Computed values

We ran r²SCAN+rVV10 on V2O3(SeO3)2 [P21/c] and found that its unit-cell volume is 673.9 Å³ and its number of formula units Z is 4. We ran DFT-r2SCAN on tetragonal ordered Ba1.5Sr0.5Mg [P4/mmm] and found that its unit-cell volume is 292.3 Å³ and its number of atoms in the cell is 6. We ran PET-OMat-S (machine-learned potential) on KMgSb [P63/mmc] and found that its unit-cell volume is 214.9 Å³, its number of atoms in the cell is 6 and its volume per atom is 35.82 Å³. We ran PBE+U on tetragonal MnAs2O4 [P4_2/mbc] and found that its unit-cell volume is 450.0 Å³, its number of formula units Z is 4 and its volume per atom is 16.07 Å³. We ran DFT-r2SCAN on monoclinic ScCr5 [C2/m] and found that its unit-cell volume (12 atoms) is 152.3 Å³ and its volume per atom is 12.69 Å³. When rhombohedral Ba2SrZn2Ga2 [R-3m] is calculated with r²SCAN+rVV10, the unit-cell volume (hexagonal axes, Z = 3) is 675.1 Å³. When orthorhombic VCoSi [Pnma] is calculated with DFT-PBEsol, the unit-cell volume is 140.1 Å³, the number of formula units Z is 4 and the volume per atom is 11.67 Å³. We ran DFT-PBEsol on monoclinic FeIr2Rh2 [Cm] (remark: not the ground state) and found that its unit-cell volume is 133.1 Å³ and its number of atoms in the cell is 10. When hexagonal HoInO3 [P6_3cm] is calculated with r²SCAN+rVV10, the unit-cell volume is 411.9 Å³ and the number of atoms in the cell is 30. When L12 Pt3Pb [Pm-3m] is calculated with mBEEF, the unit-cell volume (4 atoms) is 66.08 Å³. We ran DFT-r2SCAN on tetragonal LaIrPO [P4/nmm] and found that its unit-cell volume (8 atoms) is 138.9 Å³ and its volume per atom is 17.36 Å³. When orthorhombic GdCoNi4 [Cmmm] is calculated with PET-OMat-S (machine-learned potential), the unit-cell volume (Z = 2) is 164.5 Å³ and the volume per atom is 13.71 Å³.